At the r2SCAN+rVV10 level, the (11-20) surface of trigonal Te (P3121) (ending in 2 Te over Te, from the bulk band edges) shows a surface electron affinity of 4.35 eV. In the lab, Te (P3121) shows a surface electron affinity of 4.6 eV.

At the r2SCAN+rVV10 level, Ag₂SiTe₃(001) surface (P2₁/c, monoclinic) (Ag-terminated, with Te beneath, from the bulk band edges) shows a surface electron affinity of 4.13 eV.

At the r2SCAN+rVV10 level, C₅H₁₆Cl₂MgO₉P₂(11̄0) surface (P1̄, triclinic) (terminated by H (out of H₂O₃), with 2 H (out of H₃Cl), H (out of HO), C (out of CHP₂O), H (out of H₂O), C (out of CH), 2 H (out of H₂O₂), C (out of CH), H (out of 3 H), CO, 2 H (out of 3 H), H (out of CH), 2 O (out of H₂O₂), H (out of CH), HO (out of H₂O), HP₂O (out of CHP₂O), HOCl (out of H₄OCl), HO₃ (out of H₂O₃) and CCl beneath, from the bulk band edges) shows a surface electron affinity of 1.33 eV.

According to HSE06, the (001) surface of Ca3AsN (Pnma) (ending in 2 Ca over Ca, from the bulk band edges) has a surface electron affinity of 0.43 eV.

According to LDA, BaAgBi(100) surface (P4/nmm, tetragonal) (7.5 Å thin film) has a surface electron affinity of 2.99 eV.

According to r2SCAN+rVV10, the (101) surface of chalcopyrite InAlAs2 (I-42d) (ending in half a plane of As over In, from the bulk band edges) has a surface electron affinity of 3.78 eV.

At the r²SCAN level, Li₄PbO₄(110) surface (Cmcm, orthorhombic) (Li-terminated, with 2 Li beneath, from the bulk band edges) shows a surface electron affinity of 3.42 eV.

At the r²SCAN level, the (110) surface of MgGeAs2 (I-42d) (ending in As over MgGe, from the bulk band edges) shows a surface electron affinity of 3.99 eV.

At the HISS level, In₂Ga₃N₃As₂(010) surface (Cm, monoclinic) (3.6 Å thin film) shows a surface electron affinity of 3.16 eV.

According to r2SCAN+SOC, Cd₃Se₂Te(010) surface (Imm2, orthorhombic) (19.8 Å thin film) has a surface electron affinity of 4.38 eV.

According to r²SCAN, a (010)-oriented surface of pseudowollastonite (CaSiO₃) (C2/c, monoclinic) (terminated by 2 O, with 2 Si, 4 O, 4 Ca, 4 O, 2 Si, 2 O and Ca₄Si₂O₁₀ beneath, from the bulk band edges) has a surface electron affinity of 1.15 eV.

At the HSE06 level, orthorhombic TlO₄Cl(100) surface (9.3 Å thin film) shows a surface electron affinity of 2.06 eV.

At the HSE06 level, BiVO₄(100) surface (C2, monoclinic) (12.6 Å thin film) shows a surface electron affinity of 4.25 eV.

According to HSE06, Li₂U₃O₇(PO₄)₂(103) surface (I4₁/amd, tetragonal) (O-terminated, with Li, UO₃ (out of U₂O₅), O, P, O, UO₂ (out of U₂O₅), O, OP and UO₄ beneath, from the bulk band edges) has a surface electron affinity of 2.47 eV.

According to r²SCAN, Ba₈In₈O₁₉(010) surface (Cm, monoclinic) (Ba-terminated, with In₂O₄ beneath, from the bulk band edges) has a surface electron affinity of 1.62 eV.

According to SOGGA, TlI₃(010) surface (Pnma, orthorhombic) (15.5 Å thin film) has a surface electron affinity of 4.27 eV.